Calculated properties

non-crystalline Al0.4O0.6, P substituting for Al (P_Al), site-averaged
functional: HSE06 hybrid DFT
remark: this method failed its lab check; a learned potential made the glass
Anderson effective correlation energy U for the +1 charge state: -1.77 eV
Anderson effective correlation energy U for the 0 charge state: 3.03 eV

non-crystalline Zr0.1667Si0.1667O0.6667, Nb substituting for Zr (Nb_Zr), site-averaged
functional: HSE06 hybrid DFT
remark: this method failed its lab check; a learned potential made the glass
Anderson effective correlation energy U for the 0 charge state: 0.94 eV

non-crystalline Hf0.1818Si0.1818N0.1818O0.4545, Pb substituting for Hf (Pb_Hf), site-averaged
functional: HSE06 hybrid DFT
remark: this method failed its lab check in oxides; a learned potential made the glass
Anderson effective correlation energy U for the -1 charge state: -0.45 eV